{"compound": "NaMgAs", "space_group": "P4/nmm, #129", "method": "r²SCAN", "conventional cell volume [Å³]": 137.3, "number of formula units Z": 2}